| Compound | Symmetry | System | Theory | Remark | Result |
|---|---|---|---|---|---|
| B6NP5 | Pmm2 | (001) biaxial strain, ε = +3% | LDA | - | conduction-band effective mass 0.44 m_e |
| Rh2PtZn3 | P4/mmm | - | r²SCAN | - | (ρλ)_max (worst transport axis) 14.2 ×10⁻¹⁶ Ω m² |
| I-42m Cu2CdGeTe4(001) on I-42d AgInS2(101) | - | - | r2SCAN+rVV10 | - | work of separation 0.48 J/m2; minimum distance across the interface d_min 2.21 Å; dipole-induced potential shift at the interface -0.61 eV |
| Tc2HgO8 | P-3m1 | - | r2SCAN+rVV10 | - | conduction-band density-of-states effective mass 9.6 m_e; Nc at 300 K 7.5e+20 per cm³; E_CB2 − E_CB1 0.09 eV; hole eff. mass 3.0 m_e; hole DOS effective mass 7.2 m_e; effective density of states in the valence band at 300 K 4.9e+20 per cm³ |
| HfIr2Si | Pnma | - | r²SCAN | - | computed band gap 0.00 eV |
| Mo2EuTlO8 | P4/nnc | (201) surface, terminated by O (out of Mo2O2) over O, a half layer of Mo2O2, O, O, TlEu, O, O, O, Mo2O (out of Mo2O2) and O | r²SCAN | - | average surface stress (fxx + fyy)/2 (positive in tension) 0.9 N/m |
| Nb2PS10 | P21212 | - | HSE | - | computed lowest direct bandgap 2.43 eV; computed fundamental gap including spin–orbit effects 2.36 eV |
| Pt5Ge | C2/m | - | the RPA on formation and cohesion (on r2SCAN's orbitals) | - | E_coh (RPA) 5.50 eV atom⁻¹; formation energy in the random phase approximation -0.20 eV atom⁻¹ |
| TlSe-type InTlSe2 | - | - | an optimally tuned hybrid (PBE-based, with a spin-orbit correction) | - | computed direct–fundamental bandgap difference (optimally tuned hybrid functional) 0.00 eV |
| Nb3C2 | C2/m | - | r2SCAN+rVV10 | - | ħω_p,a 4.06 eV; ħω_p,b 3.36 eV; ωp,c 3.66 eV; ħω_p (largest principal component) 4.12 eV |
| PuNp2Rb3Se6 | C2/m | - | r2SCAN+rVV10 | - | energy above the convex hull 0.0 meV atom⁻¹; cohesive energy 4.49 eV atom⁻¹; density ρ 6.27 g/cm3 |
| TaWS4 | Cmm2 | - | r2SCAN+rVV10 | - | geometric thickness of one layer (without vdW radii) 3.12 Å; interlayer distance in the bulk crystal 6.19 Å; shortest interlayer contact 3.47 Å |
| Zn8IrSc3 | R3m | - | r²SCAN | - | unscreened Drude ħω_p 2.41 eV; lowest unscreened intraband plasma energy over electric-field directions 1.52 eV; lowest volume plasmon energy Ep 13.97 eV; solar-weighted absorptance of an optically thick sample 44 %; light transmittance τv of a 10 nm layer 26 %; hyperbolic bandwidth 0.00 eV |
| In2Pd2Ni2ZrHf | P-4m2 | - | r²SCAN | - | orbital-resolved DOS at EF for Hf 5d (eV⁻¹ per Hf atom) 0.85; orbital-resolved DOS at EF for Zr 4d (eV⁻¹ per Zr atom) 1.03; orbital-resolved DOS at EF for Ni 3d (eV⁻¹ per Ni atom) 0.78; orbital-resolved DOS at EF for Pd 4d (eV⁻¹ per Pd atom) 0.32; orbital-resolved DOS at EF for In 5s (eV⁻¹ per In atom) 0.025; orbital-resolved DOS at EF for In 5p (eV⁻¹ per In atom) 0.41 |
| TaSc2PO8 | Cmmm | at 6 gigapascals | r²SCAN | - | hole effective mass (harmonic mean over directions) 2.394 m_e |
| Ca4LaTe5 | I4/mmm | - | r2SCAN+rVV10 | - | electronic DOS at the Fermi energy 0.19 per eV per atom |
| C8H10F3N3O3 | P-1 | - | r2SCAN+rVV10 | - | average Bader volume per C atom 7.1 Å^3; average Bader volume per H atom 5.3 Å^3; average Bader volume per O atom 15.9 Å^3; average Bader volume per N atom 15.0 Å^3; average Bader volume per F atom 15.7 Å^3 |
| NiSi | Pmmn | on the lattice of NiAl | r²SCAN | - | lowest zone-centre optic mode frequency (negative when imaginary) 138.0 1/cm; electron-phonon coupling constant λ 0.188; electron mean free path λ (300 K) 13.63 nm |
| La3NS3 | Pnma | holes | HSE06 with spin–orbit coupling | - | thermopower at 900 K for a doping level of 1e+18 cm⁻³ 770 uV/K; thermopower at 900 K for a doping level of 1e+19 cm⁻³ 572 uV/K; thermopower at 900 K for a doping level of 1e+20 cm⁻³ 374 uV/K; thermopower at 900 K for a doping level of 1e+21 cm⁻³ 182 uV/K |
| CaMoO4 (112) on top of Ag3AsS4 (010) | - | - | r2SCAN+rVV10 | - | work of separation 0.486 J/m2; minimum distance across the interface d_min 2.53 Å; dipole-induced potential shift at the interface -0.103 eV |
| bixbyite Y2O3 | - | complex formed by a H interstitial and a H interstitial (H_{i}–H_{i}) | r²SCAN | - | metastable E(2+/1+) - E_VBM 3.86 eV; metastable E(1+/0) - E_VBM 0.75 eV; metastable E(0/1−) - E_VBM 4.44 eV; metastable E(1−/2−) - E_VBM 1.68 eV |
| W2S3Se | R3m | ordering with R3m symmetry, 15% of pairs unlike | r2SCAN+D3(BJ) | - | relative energy vs. the R3m ordering with 20% heteroatomic pairs 1.185 meV atom⁻¹ |
| Pt3Mg2O8 | C2/m | Pt-on-Mg antisite (Pt_{Mg}) | r2SCAN with HSE06 band edges | - | spectral width of the emission at T = 300 K (e⁻ capture, initial q = +1) 0.35 eV |
| YSc2MgRh4 | R-3m | - | r²SCAN | metallic, and in good metals electrons carry most of the heat | K/G 2.44; longitudinal speed of sound 5.24 km s⁻¹; transverse acoustic velocity 2.70 km s⁻¹; average sound velocity 3.02 km s⁻¹; θ_Debye 351 K; minimum lattice contribution to the thermal conductivity 0.90 W/(m K) |
| Ga2Cu3Mg2 | C2/m | - | r²SCAN | - | unscreened Drude ħω_p 5.97 eV; lowest unscreened intraband plasma energy over electric-field directions 4.52 eV; lowest volume plasmon energy Ep 13.98 eV; LSPR quality factor −ε′/ε″ (λ = 633 nm) 0.44; solar-weighted absorptance of an optically thick sample 30 %; light transmittance τv of a 10 nm layer 17 % |
| alphaII-VO5P | - | O vacancy defect (Va_{O}), 2c site (0.25, 0.25, 0.75) | HSE | further charges may be stable | E(2+/1+) - E_VBM 0.95 eV; E_CBM - E(2+/1+) 2.15 eV |
| KEuP4O12 | P21 | - | r²SCAN | - | magnetic moment at the Eu site 5.94 Bohr magnetons |
| BiNbHf2 | P4/mmm | - | AM05 | - | computed band gap 0.00 eV |
| NbNaK2O4 | I-4 | - | HSE | - | computed largest energy gap near the Fermi level 5.482 eV; computed energy separation between the highest filled and lowest empty states 5.482 eV |
| PtTa | P4/mmm | - | r²SCAN | - | lowest zone-centre optic mode frequency (negative when imaginary) 114.6 1/cm |
| PtRh5Sc6 | Cmmm | - | r²SCAN | - | L* (CIELAB colour) 73; CIELAB a* 8; b* value 22; colour coordinate C* (CIELAB) 23 |
| SnHgSr | P63/mmc | gap: HSE06, wavelength: 207, period: 100, width: 30, height: 150 | r2SCAN+rVV10, with independent particles | - | thin-film refractive index (n) at λ = 207 nm 1.22; Im(ñ) of the film at 207 nm 1.92 |